## Tb3NS3 (space group Pnma)
HSE results
remark: 4f moments left out
magnetic moment: 0.00 μB/formula unit

## WCrSn (space group I4/mmm)
r²SCAN results
magnetic moment: 0.00 μB/formula unit

## CrTe<sub>2</sub>F (space group R-3m)
GGA-PBEsol results
magnetic moment: 2.67 μB/formula unit

## Tl<sub>6</sub>NpCl<sub>12</sub> (space group P-1)
r2SCAN+U results
magnetic moment: 0.00 μB/formula unit

## NdZn<sub>3</sub>Pb (space group I4mm)
GGA-PBEsol results
remark: 4f moments left out
magnetic moment: 0.00 μB/formula unit

## CsSi2BO6 (space group Pm)
r²SCAN results
magnetic moment: 0.00 μB/formula unit

## K<sub>2</sub>NiF<sub>6</sub> (space group Fm-3m)
GGA-PBE results
magnetic moment: 0.00 μB/formula unit

## LaNiF<sub>7</sub> (space group P-1)
r²SCAN results
magnetic moment: 0.00 μB/formula unit

## Zr<sub>6</sub>PtBi<sub>2</sub> (space group P-62m)
r²SCAN results
magnetic moment: 0.00 μB/formula unit

## Ni<sub>6</sub>ZnGe (space group P-6m2)
v2-sregTM results
remark: other calculations of this phase find no net moment
magnetic moment: 1.52 μB/formula unit

## Ba<sub>4</sub>Ru<sub>3</sub>TaO<sub>12</sub> (space group R-3m)
r²SCAN results
magnetic moment: 0.00 μB/formula unit

## GdNb<sub>2</sub>Al<sub>4</sub> (space group I4/mmm)
LDA results
remark: another spin order may be lower
magnetic moment: 7.19 μB/formula unit